{"compound": "La1 Ni2 Sc1 Si2", "space_group": "P-3m1", "method": "r2SCAN", "bulk resistivity at room temperature [μΩ·cm]": 32}
{"compound": "Fm-3m Pt(110) on P-3m1 La2O3(01-11)", "method": "r2SCAN+rVV10", "remark": "this method failed a lab check: work of separation", "work of separation per unit area [J/m²]": 1.59}
{"compound": "Fe2 Nb2 Ta3", "space_group": "I4/mmm", "method": "r2SCAN", "imaginary part of the interband dielectric function at 0.5 eV": 107, "imaginary part of the interband dielectric function at 0.75 eV": 85, "imaginary part of the interband dielectric function at 1 eV": 68, "imaginary part of the interband dielectric function at 1.25 eV": 49, "imaginary part of the interband dielectric function at 1.5 eV": 34, "imaginary part of the interband dielectric function at 2 eV": 30}
{"compound": "BiMnO3 (bismuth manganese trioxide)", "space_group": "P63cm", "method": "r2SCAN+rVV10", "remark": "the magnetic order is undecided", "largest local moment [μB]": 3.18, "μ_0M_s [T]": 0.23, "energy gain of the FM state over the most stable alternative spin configuration [meV per magnetic atom]": -32, "experiment": "BiMnO3 (monoclinic perovskite, C2): ordered moment 3.2 μB (for Mn, 20 K, neutron powder diffraction); BiMnO3 (perovskite): saturation moment per atom 0.72 μB"}
{"compound": "Zr3O", "space_group": "P6/mmm", "method": "PBEsol", "enthalpy of formation [eV/atom]": -1.4}
{"compound": "Li2NH (dilithium imide)", "space_group": "Pnma", "method": "r2SCAN", "principal component of the electric field gradient at the nitrogen site [×10²¹ V/m²]": 6.46, "(V_xx − V_yy)/V_zz at the N site": 0.13, "abs(C_Q) for N [MHz]": 3.19, "highest nuclear quadrupole resonance frequency of nitrogen [MHz]": 2.50, "principal component of the electric field gradient at the hydrogen site [×10²¹ V/m²]": 3.69, "(V_xx − V_yy)/V_zz at the H site": 0.08}
{"compound": "Bi1 Br6 Cs1 Rb2", "space_group": "P21/c", "method": "r2SCAN+rVV10", "6p orbital population per Bi atom (occupied states)": 2.0, "4p orbital population per Br atom (occupied states)": 5.6, "mean energy of the filled bromine 4p states measured from the valence band edge [eV]": -1.10}
{"compound": "ordered TaGe0.75Sn0.25", "space_group": "R3m", "method": "PBEsol", "remark": "without LO-TO splitting", "ω_max(Γ) [1/cm]": 257}
{"compound": "As1 Ca8 I4 P3", "space_group": "R-3m", "system": "arsenic-site vacancy (VAs)", "method": "r2SCAN+rVV10 with HSE06 band edges", "remark": "further charges may be stable", "(2+/1+) defect level above the top of the valence band [eV]": 0.93, "(2+/1+) defect level below the bottom of the conduction band [eV]": 1.34}
{"compound": "Co1 P1 Ru1 S1", "space_group": "Pmn21", "system": "no spin", "method": "r2SCAN", "volume [Å^3/atom]": 13}
{"compound": "AlOCl", "space_group": "Pmmn", "system": "electrons", "method": "HSE06+SOC", "thermoelectric power (TEP) at 300 K with doping of 1e+18 per cubic centimetre [μV/K]": -371, "thermoelectric power (TEP) at 300 K with doping of 1e+19 per cubic centimetre [μV/K]": -184, "thermoelectric power (TEP) at 300 K with doping of 1e+20 per cubic centimetre [μV/K]": -54}
{"compound": "Co1 O7 P2", "space_group": "P21", "method": "r2SCAN+U", "distance to the convex hull [meV/atom]": 130}